Simulation summary

Calculations on bismuth scandate (space group Pnma, No. 62) with r2SCAN yield a mean Bader charge on bismuth atoms of 1.88 e, a mean Bader charge on scandium atoms of 2.11 e and a mean Bader charge on oxygen atoms of -1.33 e.
With r2SCAN+rVV10, we obtain for Sn<sub>6</sub>As<sub>2</sub>Te<sub>3</sub>Se (space group C2/m, No. 12) a mean Bader charge on tin atoms of 0.73 e, a mean Bader charge on arsenic atoms of -0.80 e, a mean Bader charge on tellurium atoms of -0.63 e and a mean Bader charge on selenium atoms of -0.87 e.
Calculations on C<sub>26</sub>H<sub>48</sub>N<sub>2</sub>O<sub>4</sub> (space group P-1, No. 2) with r2SCAN+rVV10 yield a mean Bader charge on carbon atoms of 0.23 e, a mean Bader charge on hydrogen atoms of 0.03 e, a mean Bader charge on oxygen atoms of -1.25 e and a mean Bader charge on nitrogen atoms of -1.31 e.
With r2SCAN, we obtain for InTlNa<sub>2</sub>S<sub>4</sub> (space group P2/m, No. 10) a mean Bader charge on sodium atoms of 0.86 e, a mean Bader charge on thallium atoms of 1.07 e, a mean Bader charge on indium atoms of 1.46 e and a mean Bader charge on sulfur atoms of -1.06 e.